{"compound": "ordered Hf2.5Zr0.5N2", "space_group": "No. 12", "method": "r2SCAN", "ρλ product along the least favorable axis [×10⁻¹⁶ Ω m²]": 28.2}